Calculated properties

Ti2CN (space group Fd-3m); DFT (r2SCAN); cell volume V (Z = 16) 626.6 Å³
Tl2Bi2NpS6 (space group C2/m); r²SCAN+rVV10; cell volume V (Z = 2) 629.6 Å³; volume per atom 28.62 Å³
Sc2Rh5AlB2 (space group P4/mmm); DFT (r2SCAN); cell volume V (10 atoms) 139.7 Å³
Sc3Nb (space group I4/mmm); DFT (r2SCAN); cell volume V (8 atoms) 177.5 Å³
HfPd5In4 (space group P4/mmm); DFT (r2SCAN); cell volume V 177.1 Å³; number of atoms in the cell 10; volume per atom 17.71 Å³
CaLaY2 (space group R-3m); DFT (r2SCAN); cell volume V (hexagonal axes, Z = 3) 435.0 Å³
sodium lanthanum oxide (NaLaO2) (space group R-3m); DFT (PBE); cell volume V (hexagonal axes) 198.5 Å³; number of atoms in the cell 12
BaHfSe3 (space group P63/mmc); optPBE-vdW; cell volume V 288.8 Å³; number of formula units Z 2
Sn (space group P63/mmc); PET-MAD-S 1.6 (machine-learned potential); cell volume V 284.6 Å³; number of atoms in the cell 8
RbKNaTiOF5 (space group Imm2); SevenNet-l3i5+D3(BJ) (machine-learned potential); cell volume V 302.9 Å³; number of formula units Z 2
W2As3 (space group C2/m); DFT (r2SCAN); cell volume V 349.6 Å³; number of atoms in the cell 20; volume per atom 17.48 Å³
TlGaSSe (space group P3m1); rev-vdW-DF2; cell volume V 104.0 Å³; number of atoms in the cell 4